Computed values

Zr<sub>2</sub>C (zirconium carbide) (space group P-3m1, no. 164) by rSCAN -> cell volume V (Z = 1) 52.08 Å³
Ba<sub>2</sub>BeO<sub>3</sub> (barium beryllium oxide) (space group Cmc2<sub>1</sub>, no. 36) by DFT (r2SCAN) -> cell volume V (24 atoms) 452.6 Å³, volume per atom 18.86 Å³
Al7Ta3N12 (space group P31m) by DFT (PBEsol) -> cell volume V 242.7 Å³, number of formula units Z 1
Ti<sub>2</sub>ZnSi (titanium zinc silicide) (space group Pmmm, no. 47) by DFT (PBE) -> cell volume V (Z = 1) 59.73 Å³
LaY<sub>2</sub>Al<sub>3</sub>O<sub>9</sub> (lanthanum yttrium aluminum oxide) (space group Cm, no. 8) by hybrid DFT (HSE06) -> cell volume V 364.2 Å³, number of formula units Z 2
Ag1 Br2 Cl4 Na2 Tl1 (space group P1, No. 1) by DFT-LDA -> cell volume V (10 atoms) 249.9 Å³, volume per atom 24.99 Å³
NaLuTe<sub>2</sub> (sodium lutetium telluride) (space group R-3m, no. 166) by DFT (r2SCAN) -> cell volume V (hexagonal axes) 367.8 Å³, number of atoms in the cell 12, volume per atom 30.65 Å³
CH3BCl5NSi (space group P21/m) by r2SCAN+D3(BJ) -> cell volume V 429.2 Å³, number of atoms in the cell 24
TiSe<sub>2</sub> (titanium selenide) (space group Pnma, no. 62) by hybrid DFT (HSE06) (remark: doubtful: it relaxed to a cell whose proportions differ from the given one's by over 8%) -> cell volume V 225.6 Å³, number of formula units Z 4, volume per atom 18.80 Å³
Sn<sub>3</sub>Cu<sub>2</sub>AgS<sub>8</sub> (tin copper silver sulfide) (space group R-3m, no. 166) by PET-OMat-S (machine-learned potential) -> cell volume V (hexagonal axes, Z = 3) 933.2 Å³
PuNi<sub>2</sub>Si<sub>2</sub> (plutonium nickel silicide) (space group I4/mmm, no. 139) by MACE-MPA-0 (machine-learned potential) -> cell volume V 152.0 Å³, number of formula units Z 2
double perovskite Sr2LiReO6 (space group Fm-3m) by SevenNet-l3i5 (machine-learned potential) -> cell volume V 502.8 Å³, number of atoms in the cell 40
tetragonal AgGaS<sub>2</sub> by r2SCANh -> cell volume V 344.0 Å³, number of formula units Z 4
ordered In<sub>0.75</sub>Al<sub>0.25</sub>P<sub>0.75</sub>As<sub>0.25</sub> (space group Cm, no. 8) by DFT (r2SCAN) -> cell volume V (16 atoms) 398.6 Å³
ordered Cd<sub>0.5</sub>Zn<sub>0.5</sub>O (space group Cmmm, no. 65) by DFT (r2SCAN) -> cell volume V 235.0 Å³, number of atoms in the cell 16
W<sub>3</sub>C<sub>2</sub> (tungsten carbide) (space group Amm2, no. 38) by DFT (r2SCAN) -> cell volume V (80 atoms) 926.4 Å³